Within GGA-PBEsol, RbScF2Cl2 (P4/mmm) is found to have a volume per atom of 22.8 Å3/atom. Within HSE, RbBe2MoF8 (R-3, rhombohedral) is found to have a highest Mo on-site moment magnitude within atom-centered spheres of 1.78 μ_B. Within r²SCAN, YZn3 (Cmcm, orthorhombic) is found to have a mean Bader basin volume V_Bader of Y of 16.2 Å³ and a mean Bader basin volume V_Bader of Zn of 19.1 Å³. Within DFT-LDA, Pd2Si3 (P63/mmc) (+2.4% uniaxial strain along [0001]) is found to have a calculated band gap of 0.00 eV. Within r2SCAN+rVV10+SOC, the point defect La_{W} in WAlO4 (Cmmm, orthorhombic) (substituted fraction x = 1/4) (remark: doubtful: the average over energy may be far from the value at the Fermi level itself, and can even change the other way) is found to have an electronic density of states near the Fermi level (within about 0.4 eV) of 0.121 states/eV per atom. Ca2MgP2 (Cmc21) was studied in r²SCAN, where its bulk modulus K equals 53 GPa. Within HSE, Mg2Ge2SbAs3 (C2, monoclinic) is found to have an average distance from As to its 4 nearest neighbors of 2.537 angstrom and an average distance from Sb to its 4 nearest neighbors of 2.704 angstrom. Sc2CrTeO8 (Cmmm, orthorhombic) (temperature: 600 K) was studied in r²SCAN, where its phononic part of the thermal conductivity equals 8.4 W m-1 K-1, its κ_L (isotopically pure) equals 8.4 W m-1 K-1, its κ_L at 100 nm grain size equals 6.3 W m-1 K-1, its lattice thermal diffusivity (D_lat) equals 2.5 mm²/s, its constant-volume heat capacity equals 3.37 MJ/(m³ K) and its mode-heat-capacity-weighted average anharmonic linewidth as a percentage of frequency equals 3.0. La4PdAg3(110) (P4/mmm, tetragonal) (film 5.3 angstroms in thickness) was studied in PET-OMat-S (machine-learned potential), where its surface energy per unit area equals 0.57 J/m^2. Within r²SCAN, Sr2BeSi2O7 (P-421m, tetragonal) is found to have a lattice thermal conductivity along the most conductive direction at 300 K (r2SCAN) of 5.03 W m-1 K-1. NbPd6Au2 (P42/mnm, tetragonal) was studied in r²SCAN, where its volume per atom equals 15.6 Å3/atom. Within DFT-LDA, Tl2RbAsF6 (Fm-3m, cubic) is found to have an electron effective mass of 0.76 mₑ.